Compound  Space group  System  Functional  Result
orthorhombic La2ZnO4  Pnma, #62  holes  r2SCAN+SOC  maximum PF/τ at 300 K 12 ×10¹⁰ W/(m K² s); maximum PF/τ at 600 K 15 ×10¹⁰ W/(m K² s); maximum PF/τ at 900 K 15 ×10¹⁰ W/(m K² s)
orthorhombic Th3Si2Se  Immm, #71  spin-orbit: if heavy  Ziman's formula (on r2SCAN's electron-phonon coupling, with PBEsol's spin-orbit correction)  relative increase in electron-phonon resistivity with temperature at 300 K in r²SCAN (spin-orbit correction included, if any) 0.365 % per K
orthorhombic Li4Ca(BO3)2  Pnnm, #58  B vacancy  r2SCAN with HSE06 band edges  transition level ε(-/2-) measured from the VBM 3.50 eV; transition level ε(-/2-) measured down from the CBM 3.18 eV; transition level ε(2-/3-) measured from the VBM 3.75 eV; transition level ε(2-/3-) measured down from the CBM 2.94 eV
β-ruthenium tetraphosphide  -  absolute temperature 600 K  DFT (r2SCAN)  median heat-carrier MFP 55 nm; median group speed of heat-conducting phonon modes 4.3 km/s; median lifetime of heat-carrying phonons 11 ps